With r²SCAN, we obtain for monoclinic Dy2O3 an electron DOS effective mass of 1.1 m_0, a conduction band effective density of states N_c at 300 K of 2.9e+19 cm⁻³ and a CB1–CB2 separation of 0.72 eV.
With r2SCAN+rVV10, we obtain for monoclinic Rb3Ba2NpTe6 (C2/m) an electron DOS effective mass of 2.5 m_0, a conduction band effective density of states N_c at 300 K of 1e+20 cm⁻³, an energy distance to the next-lowest conduction band with the same spin orientation of 0.03 eV, a hole effective mass of 3.7 m_0, a m_dh* of 4.7 m_0 and a N_v at 300 K of 2.5e+20 cm⁻³.
With r²SCAN, we obtain for CaO (P63/mmc) an electron DOS effective mass of 0.45 m_0, a conduction band effective density of states N_c at 300 K of 7.7e+18 cm⁻³, a CB1–CB2 separation of 3.04 eV, a hole effective mass of 0.98 m_0, a m_dh* of 1.5 m_0 and a N_v at 300 K of 4.7e+19 cm⁻³.
With r2SCAN+U+rVV10, we obtain for Cr3TeI6Cl (P3m1) an electron DOS effective mass of 4.4 m_0, a conduction band effective density of states N_c at 300 K of 2.3e+20 cm⁻³, an energy distance to the next-lowest conduction band with the same spin orientation of 0.18 eV, a hole effective mass of 1.6 m_0, a m_dh* of 5.5 m_0 and a N_v at 300 K of 3.3e+20 cm⁻³.
Calculations on monoclinic SrCdP4O12 (P21/c) with r²SCAN yield an electron DOS effective mass of 0.56 m_0, a conduction band effective density of states N_c at 300 K of 1e+19 cm⁻³, a CB1–CB2 separation of 0.51 eV, a hole effective mass of 48 m_0, a m_dh* of 23 m_0 and a N_v at 300 K of 2.7e+21 cm⁻³.
Calculations on monoclinic Na2Ce(CO3)(PO4) (P21/m) with r2SCAN+U yield an electron DOS effective mass of 15 m_0, a conduction band effective density of states N_c at 300 K of 1.5e+21 cm⁻³, an energy distance to the next-lowest conduction band with the same spin orientation of 0.00 eV, a separation between E_c↑ and E_c↓ of 0.72 eV, a m_dh* of 14 m_0 and a N_v at 300 K of 1.3e+21 cm⁻³.
With r2SCAN+rVV10, we obtain for monoclinic Rb2Sn2SeS2 (C2/m) an electron DOS effective mass of 1.7 m_0, a conduction band effective density of states N_c at 300 K of 5.5e+19 cm⁻³, a CB1–CB2 separation of 1.42 eV, a hole effective mass of 0.63 m_0, a m_dh* of 1.1 m_0 and a N_v at 300 K of 2.7e+19 cm⁻³.
Calculations on MnPaSbO6 (P-31c) with r2SCAN+U yield an electron DOS effective mass of 20 m_0, a conduction band effective density of states N_c at 300 K of 2.2e+21 cm⁻³, an energy distance to the next-lowest conduction band with the same spin orientation of 0.00 eV, a hole effective mass of 4.6 m_0, a m_dh* of 11 m_0 and a N_v at 300 K of 8.9e+20 cm⁻³.
Calculations on Eu2B5O9Cl (Pnn2) with r²SCAN yield an electron DOS effective mass of 0.39 m_0, a conduction band effective density of states N_c at 300 K of 6.1e+18 cm⁻³, an energy distance to the next-lowest conduction band with the same spin orientation of 0.48 eV, a separation between E_c↑ and E_c↓ of 0.30 eV, a m_dh* of 35 m_0 and a N_v at 300 K of 5.3e+21 cm⁻³.
With r²SCAN, we obtain for monoclinic Rb2MgZn2S4 (C2/m) an electron DOS effective mass of 0.28 m_0, a conduction band effective density of states N_c at 300 K of 3.8e+18 cm⁻³, a CB1–CB2 separation of 0.63 eV, a hole effective mass of 1.7 m_0, a m_dh* of 6.6 m_0 and a N_v at 300 K of 4.2e+20 cm⁻³.
With r2SCAN+U+rVV10, we obtain for monoclinic KHgCoCl5 (C2/c) an electron DOS effective mass of 0.85 m_0, a conduction band effective density of states N_c at 300 K of 2e+19 cm⁻³, an energy distance to the next-lowest conduction band with the same spin orientation of 0.36 eV, a hole effective mass of 2.6 m_0, a m_dh* of 2.9 m_0 and a N_v at 300 K of 1.2e+20 cm⁻³.
With r2SCAN+rVV10, we obtain for orthorhombic Sr2ZnSbAs (Cmc21) an electron DOS effective mass of 0.15 m_0, a conduction band effective density of states N_c at 300 K of 1.5e+18 cm⁻³, a CB1–CB2 separation of 0.64 eV, a hole effective mass of 0.40 m_0, a m_dh* of 0.60 m_0 and a N_v at 300 K of 1.2e+19 cm⁻³.
With r²SCAN, we obtain for EuGd2BeO5 (P21/c) an electron DOS effective mass of 2.4 m_0, a conduction band effective density of states N_c at 300 K of 9.4e+19 cm⁻³, an energy distance to the next-lowest conduction band with the same spin orientation of 0.00 eV, a separation between E_c↑ and E_c↓ of 0.14 eV, a m_dh* of 25 m_0 and a N_v at 300 K of 3.1e+21 cm⁻³.
Calculations on monoclinic C6H8N2O2 (P21/c) with r2SCAN+rVV10 yield an electron DOS effective mass of 5.5 m_0, a conduction band effective density of states N_c at 300 K of 3.2e+20 cm⁻³, a CB1–CB2 separation of 0.00 eV, a hole effective mass of 3.5 m_0, a m_dh* of 4.4 m_0 and a N_v at 300 K of 2.3e+20 cm⁻³.
With r²SCAN, we obtain for orthorhombic Li4Zn(NH2)6 (C2221) an electron DOS effective mass of 0.51 m_0, a conduction band effective density of states N_c at 300 K of 9.2e+18 cm⁻³, a CB1–CB2 separation of 1.18 eV, a hole effective mass of 2.8 m_0, a m_dh* of 3.2 m_0 and a N_v at 300 K of 1.5e+20 cm⁻³.
With r2SCAN+rVV10, we obtain for orthorhombic KLiAg2I4 (I222) an electron DOS effective mass of 0.45 m_0, a conduction band effective density of states N_c at 300 K of 7.6e+18 cm⁻³, a CB1–CB2 separation of 1.94 eV, a hole effective mass of 0.54 m_0, a m_dh* of 0.55 m_0 and a N_v at 300 K of 1e+19 cm⁻³.
With r²SCAN, we obtain for monoclinic CaBO2(OH) (P21/c) an electron DOS effective mass of 0.53 m_0, a conduction band effective density of states N_c at 300 K of 9.6e+18 cm⁻³, a CB1–CB2 separation of 0.96 eV, a hole effective mass of 3.5 m_0, a m_dh* of 6.9 m_0 and a N_v at 300 K of 4.5e+20 cm⁻³.
Calculations on orthorhombic FrGaO2 (Ima2) with r²SCAN yield an electron DOS effective mass of 0.28 m_0, a conduction band effective density of states N_c at 300 K of 3.7e+18 cm⁻³, a CB1–CB2 separation of 3.11 eV, a hole effective mass of 3.6 m_0, a m_dh* of 9.4 m_0 and a N_v at 300 K of 7.2e+20 cm⁻³.
With r²SCAN, we obtain for CsRb2CdF5 (Immm) an electron DOS effective mass of 0.50 m_0, a conduction band effective density of states N_c at 300 K of 8.9e+18 cm⁻³, a CB1–CB2 separation of 2.00 eV, a hole effective mass of 2.0 m_0, a m_dh* of 8.8 m_0 and a N_v at 300 K of 6.5e+20 cm⁻³.
Calculations on monoclinic Li3CrV4O8 (C2/m) with r2SCAN+U yield an electron DOS effective mass of 1.3 m_0, a conduction band effective density of states N_c at 300 K of 3.8e+19 cm⁻³, an energy distance to the next-lowest conduction band with the same spin orientation of 1.60 eV, a separation between E_c↑ and E_c↓ of 0.02 eV, a hole effective mass of 1.1 m_0 and a m_dh* of 2.1 m_0.
With r2SCAN+rVV10, we obtain for Na2MgTe2 (Ibam) an electron DOS effective mass of 0.22 m_0, a conduction band effective density of states N_c at 300 K of 2.6e+18 cm⁻³, a CB1–CB2 separation of 0.13 eV, a hole effective mass of 1.1 m_0, a m_dh* of 3.0 m_0 and a N_v at 300 K of 1.3e+20 cm⁻³.
Calculations on cubic TlMnCl3 with r2SCAN+U+rVV10 yield an electron DOS effective mass of 0.92 m_0, a conduction band effective density of states N_c at 300 K of 2.2e+19 cm⁻³, an energy distance to the next-lowest conduction band with the same spin orientation of 0.43 eV, a hole effective mass of 2.8 m_0, a m_dh* of 13 m_0 and a N_v at 300 K of 1.2e+21 cm⁻³.
Calculations on monoclinic Ca2N2I (C2/c) with r²SCAN yield an electron DOS effective mass of 3.2 m_0, a conduction band effective density of states N_c at 300 K of 1.4e+20 cm⁻³, an energy distance to the next-lowest conduction band with the same spin orientation of 0.10 eV, a hole effective mass of 3.4 m_0, a m_dh* of 4.1 m_0 and a N_v at 300 K of 2.1e+20 cm⁻³.
Calculations on triclinic C14H10N2O4PtS4 (P-1) with r2SCAN+rVV10 yield an electron DOS effective mass of 2.3 m_0, a conduction band effective density of states N_c at 300 K of 9e+19 cm⁻³, a CB1–CB2 separation of 0.69 eV, a hole effective mass of 6.8 m_0, a m_dh* of 8.4 m_0 and a N_v at 300 K of 6.1e+20 cm⁻³.
Calculations on hexagonal RbCuTe (P-6m2) with r2SCAN+rVV10 yield an electron DOS effective mass of 0.17 m_0, a conduction band effective density of states N_c at 300 K of 1.8e+18 cm⁻³, a CB1–CB2 separation of 1.05 eV, a hole effective mass of 0.43 m_0, a m_dh* of 1.2 m_0 and a N_v at 300 K of 3.5e+19 cm⁻³.
Calculations on monoclinic CaNpO2Br (P21/m) with r²SCAN yield an electron DOS effective mass of 0.50 m_0, a conduction band effective density of states N_c at 300 K of 8.8e+18 cm⁻³, an energy distance to the next-lowest conduction band with the same spin orientation of 0.70 eV, a hole effective mass of 48 m_0, a m_dh* of 17 m_0 and a N_v at 300 K of 1.8e+21 cm⁻³.
Calculations on monoclinic Mg2MnN2 (C2/m) with r²SCAN yield an electron DOS effective mass of 2.4 m_0, a conduction band effective density of states N_c at 300 K of 9.3e+19 cm⁻³, an energy distance to the next-lowest conduction band with the same spin orientation of 1.64 eV, a hole effective mass of 1.2 m_0, a m_dh* of 2.2 m_0 and a N_v at 300 K of 8.3e+19 cm⁻³.
With r²SCAN, we obtain for monoclinic Ba10CuZn4W5O30 (C2/m) an electron DOS effective mass of 6.3 m_0, a conduction band effective density of states N_c at 300 K of 4e+20 cm⁻³, an energy distance to the next-lowest conduction band with the same spin orientation of 1.66 eV, a separation between E_c↑ and E_c↓ of 1.73 eV, a hole effective mass of 23 m_0 and a m_dh* of 7.4 m_0.
With r²SCAN, we obtain for rhombohedral Rb2Zn3PtF12 (R-3m) an electron DOS effective mass of 18 m_0, a conduction band effective density of states N_c at 300 K of 1.9e+21 cm⁻³, a CB1–CB2 separation of 0.00 eV, a hole effective mass of 1.6 m_0, a m_dh* of 3.6 m_0 and a N_v at 300 K of 1.7e+20 cm⁻³.
Calculations on tetragonal K2SiH5F (I4mm) with r²SCAN yield an electron DOS effective mass of 0.58 m_0, a conduction band effective density of states N_c at 300 K of 1.1e+19 cm⁻³, a CB1–CB2 separation of 3.03 eV, a hole effective mass of 1.4 m_0, a m_dh* of 1.4 m_0 and a N_v at 300 K of 4.2e+19 cm⁻³.
With r2SCAN+rVV10, we obtain for monoclinic Sr2GeCl6 (P21/c) an electron DOS effective mass of 2.7 m_0, a conduction band effective density of states N_c at 300 K of 1.1e+20 cm⁻³, a CB1–CB2 separation of 0.00 eV, a hole effective mass of 4.8 m_0, a m_dh* of 4.8 m_0 and a N_v at 300 K of 2.7e+20 cm⁻³.
Calculations on triclinic CsAg2TiCl8 (P-1) with r2SCAN+rVV10 yield an electron DOS effective mass of 7.1 m_0, a conduction band effective density of states N_c at 300 K of 4.7e+20 cm⁻³, an energy distance to the next-lowest conduction band with the same spin orientation of 1.07 eV, a hole effective mass of 2.2 m_0, a m_dh* of 4.6 m_0 and a N_v at 300 K of 2.4e+20 cm⁻³.